First-principles data

rigid-ion Morse (force field) run on rutile germania, initial symmetry Pnnm finished: energy relative to the rutile structure = 0.000 meV/atom